Calculated properties

Calculations on Co$_{2}$O$_{6}$Te in #136 with r2SCAN+U yield a rate of change of the band gap with pressure of 13.8 meV/GPa, a calculated V(dE_g/dV) of -3.33 eV, a calculated V(∂E$_{g}$^dir/∂V) of -3.41 eV and a K of 242 GPa.
Calculations on the F–C complex (F$_\text{i}$–C$_\text{N}$) in wurtzite gallium nitride in #186 with HSE06 (remark: C_N–F_i can rearrange into a lower defect; F_i can rearrange into a lower defect) yield a pair binding energy (positive = bound) for (C$_\text{N}$-F$_\text{i}$)$^{0}$ formed from C$_\text{N}^{0}$ + F$_\text{i}^{0}$ of 2.14 eV and a pair binding energy (positive = bound) for (C$_\text{N}$-F$_\text{i}$)$^{2-}$ formed from C$_\text{N}^{-}$ + F$_\text{i}^{-}$ of -0.33 eV.
Calculations on CoCu$_{2}$Ni in #160 with r2SCAN yield a magnetic moment per atom of 0.62 μB/atom.
Calculations on the nickel (110)–ML gallium(II) sulfide interface with r2SCAN+rVV10 with HSE06 band edges (remark: this method failed a lab check: a barrier's change between two contacts, against spectra) yield a φ$_{Bn}$ of 0.788 eV and a φ$_{Bp}$ of 2.487 eV.
Calculations on C$_{4}$H$_{10}$Cl$_{2}$CuN$_{2}$O$_{4}$ in #15 with r2SCAN+rVV10 yield an absolute value of eQV_zz/h at the copper nucleus of 66.0 MHz, a position of the highest-frequency peak in the copper NQR spectrum of 33.3 MHz, an electric field gradient V$_{zz}$ at Cl of 11.2 ×10²¹ V/m², a Cl-site field-gradient asymmetry parameter of 0.01, an absolute value of eQV_zz/h at the chlorine nucleus of 22.2 MHz and a position of the highest-frequency peak in the chlorine NQR spectrum of 11.1 MHz.
Calculations on K2Tl(HF2)F4 in P-1 with r2SCAN shifted to the HSE06 gap yield a photon energy hν at the 1 per micron onset of direct absorption of 5.33 eV, a calculated absorption edge offset above E$_{g}$ of 0.47 eV, a photon energy hν at the 10 per micron onset of direct absorption of 5.67 eV, a linear absorption coefficient (direct transitions, 589 nm) of 0.00 per μm and an ideal solar cell efficiency η (thickness L = 0.5 μm, direct absorption) of 0.0 %.
With HSE06, we obtain for barium cobalt vanadate (BaCo$_{2}$V$_{2}$O$_{8}$) in #142 a calculated minimum vertical gap between the valence and conduction bands of 3.81 eV.
Calculations on monoclinic K2RuCl6 in C2/m, monoclinic with r2SCAN+rVV10 yield an electric field gradient V$_{zz}$ at Ru of 19.7 ×10²¹ V/m², a Ru-site field-gradient asymmetry parameter of 0.11, an absolute value of eQV_zz/h at the ruthenium nucleus of 220 MHz and a position of the highest-frequency peak in the ruthenium NQR spectrum of 65.7 MHz.
Calculations on the 193Ir Mössbauer spectrum of Ga$_{8}$IrPd$_{2}$ in #12 with r2SCAN yield an iridium isomer shift referenced to metallic iridium of 0.14 mm/s.
Calculations on Am$_{2}$O$_{7}$Zr$_{2}$ in #227 with r2SCAN yield a CBM effective mass of 9.80 m_e.
With AMSET without the carriers' screening of phonons (r2SCAN's bands fitted to HSE06's, with spin-orbit coupling), we obtain for BeSb$_{2}$Sn in #122 a Seebeck coefficient calculated with AMSET at 900 K and a hole concentration of 10¹⁹ cm⁻³ of 222 μV/K, a 1/τ$_{POP}$ (holes, pure crystal, 900 K) of 17.3 per ps, a Fröhlich scattering fraction for holes in the impurity-free crystal at 900 K of 76 % and an electrical conductivity σ computed with AMSET for 10¹⁹ cm⁻³ hole doping at 900 K of 424 S/cm.
Calculations on F-43m GaP(110) on I-42d CuInS2(110) with r2SCAN+rVV10 with HSE06 band edges yield a VBO (GaP − CuInS$_{2}$) of 0.0502 eV and a CBO (GaP − CuInS$_{2}$) of 1.07 eV.
With r2SCAN, we obtain for NiSc$_{3}$Zr in #12 a Curie temperature of 52 K, a magnetic transition temperature (MFA) of 71 K, a paramagnetic Curie–Weiss temperature of 70 K and a total magnon bandwidth W$_{mag}$ of 172 meV.
With PBEsol, we obtain for HfO$_{7}$Sr$_{3}$Zr in #107 an orientationally averaged effective hole mass (harmonic average) of 1.358 m_e.
Calculations on BiSb$_{11}$ in #8 with r2SCAN+rVV10 yield an elastic constant C$_{11}$ of 96.1 GPa, an elastic constant C$_{12}$ of 28.0 GPa, an elastic constant C$_{13}$ of 22.8 GPa, an elastic constant C$_{22}$ of 95.4 GPa, an elastic constant C$_{23}$ of 23.9 GPa and an elastic constant C$_{33}$ of 38.5 GPa.
Calculations on Y3PdIn2Al3 in P-62m with PBEsol yield a lowest q = 0 optical phonon frequency ν$_{opt}$ (minus sign if imaginary) of 100.0 cm^-1, a phonon-limited in-plane resistivity ρ$_{ab}$ at room temperature of 29.71 μΩ·cm, a phonon-limited resistivity along the c axis at room temperature of 38.53 μΩ·cm, a total EPC strength λ of 0.218 and an electron MFP at room temperature of 9.437 nm.
Calculations on Cu$_{16}$Mg$_{7}$O$_{32}$V in #8 with r2SCAN+U (remark: the magnetic order is undecided) yield a magnetic moment per atom of 0.05 μB/atom.
Calculations on Mg2NbN3 in C2/c with r2SCAN yield an electronic dielectric permittivity ε$_{el}$ (r2SCAN meta-GGA) of 6.04.
Calculations on germanium dioxide (GeO$_{2}$) in #5 with r2SCAN yield a Ge 4s orbital occupancy per atom of 0.5, a normalized first moment of the occupied Ge 4s projected density of states about the VBM of -7.11 eV, a Ge 4p orbital occupancy per atom of 0.9, a normalized first moment of the occupied Ge 4p projected density of states about the VBM of -3.72 eV, an O 2p orbital occupancy per atom of 5.0 and a normalized first moment of the occupied O 2p projected density of states about the VBM of -1.94 eV.
With r2SCAN+rVV10 with HSE06 band edges, we obtain for a Cd-on-Te antisite (Cd$_\text{Te}$) in CdMgTe$_{2}$ in #26 (Wyck. 2a, frac. coords. 0 0.16 0.63) a number of unpaired electrons in the +2 charge state of 0.00, a number of unpaired electrons in the +1 charge state of 1, a number of unpaired electrons in the 0 charge state of 0.00 and a number of unpaired electrons in the -1 charge state of 1.
Calculations on Li2SiTe3 in Imm2 with r2SCAN yield a ΔH$_{f}$ of -0.62 eV per atom.
With r2SCAN, we obtain for Hf$_{2}$N$_{4}$TaZr in #10 an electric field gradient V$_{zz}$ at Zr of -0.91 ×10²¹ V/m², a Zr-site field-gradient asymmetry parameter of 0.19, an absolute value of eQV_zz/h at the zirconium nucleus of 3.88 MHz, a position of the highest-frequency peak in the zirconium NQR spectrum of 1.15 MHz, an electric field gradient V$_{zz}$ at Ta of 1.99 ×10²¹ V/m² and a Ta-site field-gradient asymmetry parameter of 0.95.
Calculations on W 4f7/2 core electrons in B$_{7}$WY$_{3}$ in #63 with HSE06 yield a Fermi-level-referenced binding energy (BE) of 30.98 eV.
With r2SCAN, we obtain for Nb2Rh5Pt5 in C2/m a L* (CIELAB colour) of 85, a CIE a* of 0.00, a CIELAB b* of -1 and a CIE 1976 a,b chroma of 1.